Q: What does MACE-MPA-0 (machine-learned potential) give for RhCu<sub>2</sub> (No. 63)?
A: The incompressibility is 156 GPa.

Q: What does diffusion Monte Carlo on cohesion (with LDA's fixed nodes, against r2SCAN) give for alpha-Al<sub>4</sub>SiC<sub>4</sub>?
A: The cohesive energy correction ΔE<sub>coh</sub> from diffusion quantum Monte Carlo is -0.05 eV atom⁻¹.

Q: What does DFT (r2SCAN) give for La<sub>2</sub>MnTaN<sub>5</sub> (No. 36)?
A: The DOS at E<sub>F</sub> is 0.099 per eV per atom.

Task: estimate the r2SCAN shifted to the HSE06 gap result for K<sub>2</sub>BaCd<sub>2</sub>H<sub>8</sub> (No. 166).
Answer: ordinary index n<sub>o</sub> at 589 nm (E ⊥ c) 1.95 and refractive index for 589 nm light polarised parallel to the c-axis 1.91

Task: estimate the DFT (r2SCAN) result for Mn<sub>2</sub>Co<sub>3</sub>Zn<sub>3</sub> (No. 47).
Answer: logarithmic volume derivative of the magnetic moment 0.51 and bulk modulus (K) 139 GPa

Q: What does DFT (r2SCAN) give for CsSc7Ir4Pt4Al3Te2 (Pmmm)?
A: The volumetric mass density is 9.03 g/cm^3, the ΔE vs. competing phases is 61 meV atom⁻¹, the cohesive energy (E<sub>coh</sub>) is 5.73 eV atom⁻¹ and the N(E<sub>F</sub>) is 0.24 per eV per atom.

Q: What does r2SCAN+rVV10 give for SrMg<sub>5</sub>Sb<sub>4</sub> (No. 164)?
A: The square root of the c-axis mean-square displacement (MSD) of Sr at 298 K is 0.105 Å, the rms vibrational amplitude of strontium in a direction perpendicular to c at 298 K is 0.107 Å, the square root of the c-axis mean-square displacement (MSD) of Mg at 298 K is 0.126 Å, the rms vibrational amplitude of magnesium in a direction perpendicular to c at 298 K is 0.126 Å, the square root of the c-axis mean-square displacement (MSD) of Sb at 298 K is 0.101 Å and the rms vibrational amplitude of antimony in a direction perpendicular to c at 298 K is 0.103 Å.

Task: estimate the r2SCAN+rVV10 result for the ZrC(100)/ML GaS contact.
Answer: W<sub>ad</sub> (unrelaxed) 0.396 J m-2, monolayer–substrate separation 3.176 Å, contact work function 4.051 eV and change in E<sub>vac</sub> after adding the 2D layer -0.060 eV